When FrAuSiS3 (C2/m) is calculated with r2SCAN+rVV10 shifted to the HSE06 gap, the onset of direct absorption at 1 per μm is 3.67 eV, the calculated onset above band gap is 0.74 eV, the onset of direct absorption at 10 per μm is 4.13 eV, the direct absorption at 589 nm is 0.00 per μm and the efficiency of an ideal solar cell 0.5 μm thick by direct absorption is 0.8 %.
We ran r2SCAN shifted to the HSE06 gap on RaSr3Ti4O12 (P4/mmm) and found that its onset of direct absorption at 1 per μm is 3.50 eV, its calculated onset above band gap is 0.23 eV, its onset of direct absorption at 10 per μm is 3.91 eV, its direct absorption at 589 nm is 0.00 per μm and its efficiency of an ideal solar cell 0.5 μm thick by direct absorption is 1.2 %.
When MnSiO3 (Pbcn) is calculated with r2SCAN+U shifted to the HSE06 gap, the onset of direct absorption at 1 per μm is 5.28 eV, the calculated onset above band gap is 1.09 eV, the onset of direct absorption at 10 per μm is 7.06 eV, the direct absorption at 589 nm is 0.00 per μm and the efficiency of an ideal solar cell 0.5 μm thick by direct absorption is 0.0 %.
When C10H12N2O6SZn (C2/c) is calculated with r2SCAN+rVV10 shifted to the HSE06 gap, the onset of direct absorption at 1 per μm is 3.95 eV, the calculated onset above band gap is 0.01 eV, the onset of direct absorption at 10 per μm is 3.95 eV, the direct absorption at 589 nm is 0.00 per μm and the efficiency of an ideal solar cell 0.5 μm thick by direct absorption is 0.0 %.
When C8H10Br2MnN4O2 (C2/c) is calculated with r2SCAN+rVV10 shifted to the HSE06 gap, the onset of direct absorption at 1 per μm is 2.76 eV, the calculated onset above band gap is 0.01 eV, the onset of direct absorption at 10 per μm is 4.26 eV, the direct absorption at 589 nm is 0.00 per μm and the efficiency of an ideal solar cell 0.5 μm thick by direct absorption is 6.5 %.
When AcNbO4 (I41/a) is calculated with r2SCAN shifted to the HSE06 gap, the onset of direct absorption at 1 per μm is 6.10 eV, the calculated onset above band gap is 0.05 eV, the onset of direct absorption at 10 per μm is 6.20 eV, the direct absorption at 589 nm is 0.00 per μm and the efficiency of an ideal solar cell 0.5 μm thick by direct absorption is 0.0 %.
When Cs3HBr2 (P-3m1) is calculated with r2SCAN+rVV10 shifted to the HSE06 gap, the onset of direct absorption at 1 per μm is 4.34 eV, the calculated onset above band gap is 0.26 eV, the onset of direct absorption at 10 per μm is 4.79 eV, the direct absorption at 589 nm is 0.00 per μm and the efficiency of an ideal solar cell 0.5 μm thick by direct absorption is 0.0 %.
We ran r2SCAN shifted to the HSE06 gap on AgZnVO4 (I-4) and found that its onset of direct absorption at 1 per μm is 3.85 eV, its calculated onset above band gap is 0.09 eV, its onset of direct absorption at 10 per μm is 4.14 eV, its direct absorption at 589 nm is 0.00 per μm and its efficiency of an ideal solar cell 0.5 μm thick by direct absorption is 0.2 %.